First-principles data

hafnium beryllium silicide (HfBeSi) [P6$_3$/mmc, #194], spin-orbit: if heavy by Ziman's formula (on r2SCAN's electron-phonon coupling, with PBEsol's spin-orbit correction) => r2SCAN phonon-limited temperature coefficient of resistivity α at 300 K with any correction for spin-orbit coupling 0.426 % per K
copper gallium telluride (CuGa$_2$Te$_4$) [I-42m, #121] by Ziman's formula (on r2SCAN's electron-phonon coupling, with PBEsol's spin-orbit correction) => r2SCAN phonon-limited temperature coefficient of resistivity α at 300 K with any correction for spin-orbit coupling 0.344 % per K